DFT results

crystal, space group, theory, remark, result
In₃As₂, P3̄m1, HSE03, -, unit cell volume 132.9 Å³; number of atoms in the cell 5
GaN, P6₃/mmc, LDA, -, unit cell volume (Z = 2) 59.97 Å³
BaSrTiSnO6, F-43m, r2SCAN, -, unit cell volume 523.6 Å³; number of atoms in the cell 40
BaGeF₆, R3̄m, TPSS, -, unit cell volume (hexagonal axes) 340.3 Å³; number of atoms in the cell 24
Bi₄SSe₅, C2/m, PBEsol, -, unit cell volume 588.5 Å³; number of formula units Z 2
anti-La2O3-type Mg₃Sb₂, -, r2SCAN, -, unit cell volume (5 atoms) 130.8 Å³
ordered Na₂Se₀.₂₅S₀.₇₅, Pm3̄m, TPSS, -, unit cell volume (12 atoms) 293.6 Å³
SnPd₅Se₂, I4/mmm, r2SCAN+D3(BJ), -, unit cell volume 287.3 Å³; number of formula units Z 2
Ga₅In₅CoLa₂, I4̄m2, r2SCAN, -, unit cell volume (Z = 2) 597.1 Å³
Al2SbP, R3m, MACE-MPA-0+D3(BJ) (machine-learned potential), -, unit cell volume (hexagonal axes) 287.4 Å³; number of formula units Z 3
FeNa₃O₄, I4/mmm, MACE-MPA-0 (machine-learned potential), not the ground state, unit cell volume (Z = 2) 222.2 Å³; volume per atom 13.89 Å³
Rh₄Co₄Cr, Cm, r2SCAN, -, unit cell volume (Z = 2) 228.5 Å³
Ga₂PBr, P4/mmm, PBE, -, unit cell volume (4 atoms) 86.01 Å³
HfCa₆Se₇S, I4mm, MACE-MPA-0 (machine-learned potential), -, unit cell volume 822.8 Å³; number of atoms in the cell 30; volume per atom 27.43 Å³
MoAl, Cmmm, LDA, -, unit cell volume (4 atoms) 58.70 Å³
TiCr₂Te₂Se₂, Cm, PET-OMat-S (machine-learned potential), -, unit cell volume (Z = 2) 313.5 Å³
Pb₄SSeTe₂, P2/m, LDA, -, unit cell volume (8 atoms) 230.2 Å³; volume per atom 28.78 Å³
InAlPBi, Pmm2, PBEsol, -, unit cell volume (4 atoms) 112.7 Å³
ScCa2TaO6, Fm-3m, HSE06, -, unit cell volume 514.2 Å³; number of atoms in the cell 40; volume per atom 12.86 Å³
GaCu₂TlSe₄, I4̄2m, HSE06, -, unit cell volume (Z = 2) 381.8 Å³
ZnAg₃, P6₃/mmc, HSE06, -, unit cell volume 135.4 Å³; number of formula units Z 2
W₂VSi₆, C2/m, MACE-MPA-0 (machine-learned potential), -, unit cell volume (Z = 2) 239.5 Å³; volume per atom 13.30 Å³
PdMoNb₆, Cmmm, PET-OMAD-S (machine-learned potential), -, unit cell volume (Z = 2) 269.9 Å³
Mn₂GdGeSi, I4mm, r2SCAN, -, unit cell volume 176.6 Å³; number of formula units Z 2; volume per atom 17.66 Å³
Nb₂TaHfC₄, R3m, r2SCAN, -, unit cell volume (hexagonal axes) 275.8 Å³; number of formula units Z 3; volume per atom 11.49 Å³
PbSn₄Se₅, I4/m, PBEsol, -, unit cell volume (Z = 2) 536.3 Å³; volume per atom 26.81 Å³
In₂SbP, R3m, r2SCAN, -, unit cell volume (hexagonal axes) 363.8 Å³; number of formula units Z 3
NaSbF6, R-3, r2SCAN, doubtful, "unit cell volume (hexagonal axes, Z = 3) 349.5 Å³; volume per atom 14.56 Å³"
PbGeAs2, I-42d, vdW-DF3-opt1, -, unit cell volume 410.8 Å³; number of formula units Z 4
hexagonal GeSb4Te7, P-3m1, LDA, -, unit cell volume (12 atoms) 359.1 Å³
AlCoTh, C2/m, r2SCAN, -, unit cell volume (Z = 4) 234.4 Å³; volume per atom 19.53 Å³
Mo₂N, R3̄m, LDA, -, "unit cell volume (hexagonal axes, Z = 3) 104.2 Å³"